DFT results

1. Mg17In10O28(O2)4 (Cm): r²SCAN conventional cell volume (Z = 2) 1411 Å³, volume per atom 11.20 Å³